InBi3 (P-3m1)
functional: r²SCAN+rVV10
conventional cell volume (Z = 2): 272.6 Å³